DFT results

Task: estimate the r2SCAN result for Co$_2$AlGe$_2$ (P-3m1).
Answer: absorption of a small sphere in water (400 to 700 nm) 15 μm²/μm³ and absorption of a small sphere in water (700 to 1350 nm) 6.1 μm²/μm³

Task: estimate the HSE06 result for Al$_{Hf}$-Ti$_{Hf}$ in ferroelectric orthorhombic hafnium(IV) oxide (remark: the host may rearrange around Al_Hf–Ti_Hf(+1)).
Answer: binding energy (positive if they attract) (Al_Hf(0) + Ti_Hf(+1) → Al_Hf–Ti_Hf(+1)) 0.35 eV

Q: What does PBEsol give for BaCaCu (P4/nmm)?
A: The lowest optical phonon at the zone centre (negative if imaginary) is 30.28 cm⁻¹, the resistivity from phonons at 300 K (in the basal plane) is 43.66 μΩ cm, the resistivity from phonons at 300 K (along c) is 53.74 μΩ cm, the electron-phonon coupling constant λ is 0.500 and the electrons' mean free path at 300 K is 4.060 nm.

Q: What does r2SCAN give for TiVW$_4$ (C2/m)?
A: The plasma frequency is 5.36 eV, the rms Fermi velocity is 4.51 ×10⁵ m/s, the resistivity times mean free path is 8.80 ×10⁻¹⁶ Ω m², the lowest plasma frequency is 5.10 eV, the highest plasma frequency is 5.70 eV and the resistivity times mean free path along best axis is 8.18 ×10⁻¹⁶ Ω m².

Q: What does SevenNet-l3i5 (machine-learned potential) give for Hf$_3$Zr$_3$Pt$_4$Ni$_2$ (P-1) (2 + 2 superlattice)?
A: The volume is 18.3 Å³/atom.

Q: What does r2SCAN give for Nb$_2$Rh$_3$In$_2$ (R-3m)?
A: The volume is 18.0 Å³/atom.

Task: estimate the LDA result for BaMg$_2$Au$_2$ (I4/mmm).
Answer: density of states within about 0.2 eV of the Fermi level 0.463 states/eV per atom

Q: What does r2SCAN+rVV10 give for hexagonal ThNi$_2$ (10-11) deposited on orthorhombic InI (111) (remark: this method failed a lab check: work of separation)?
A: The work of separation is 1.30 J/m².

Task: estimate the r2SCAN result for a (110)-oriented surface of Ta$_2$Ge (I4/mcm) (terminated by a half layer of Ge over Ta).
Answer: outer atoms move out from slab middle (Ge) -0.05 Å

Task: estimate the PBEsol result for AgHgInS$_3$ (Cm).
Answer: formation energy -0.35 eV/atom

Task: estimate the r2SCAN result for Rb2CaBe2S4 (C2/m).
Answer: mean Bader charge (Rb) 0.81 e, mean Bader charge (Ca) 1.50 e, mean Bader charge (Be) 1.68 e and mean Bader charge (S) -1.62 e

Task: estimate the r2SCAN result for RhPd$_3$Cu$_{12}$ (P4/mmm).
Answer: states at the Fermi level per eV per atom of its element (Rh 4d) 1.30, states at the Fermi level per eV per atom of its element (Pd 4d) 0.20 and states at the Fermi level per eV per atom of its element (Cu 3d) 0.22

Q: What does PBEsol give for CsRbCu$_2$H$_4$ (F-43m)?
A: The electron effective mass is 0.23 m_e.

Q: What does r2SCAN give for ZrSe$_2$ (zirconium(IV) selenide) (P2$_1$/m)?
A: The electron mass (at 4° from c) is 0.18 m_e, the electron mass (along b) is 1.4 m_e and the electron mass (at 4° from the normal to the bc plane) is 1.7 m_e.

Q: What does r2SCAN give for Sc2Ni3Rh3 (Pmmm)?
A: The Curie temperature is 321 K, the mean field temperature is 422 K, the Curie Weiss temperature is 405 K and the magnon bandwidth is 718 meV.

Q: What does r2SCAN give for YSc$_2$Fe$_9$ (R-3m)?
A: The electrons per atom (filled shells, Y 4d) is 2.4, the band centre from the Fermi level (filled shells, Y 4d) is -2.22 eV, the electrons per atom (filled shells, Sc 3d) is 2.0, the band centre from the Fermi level (filled shells, Sc 3d) is -1.42 eV, the electrons per atom (filled shells, Fe 3d) is 6.8 and the band centre from the Fermi level (filled shells, Fe 3d) is -2.18 eV.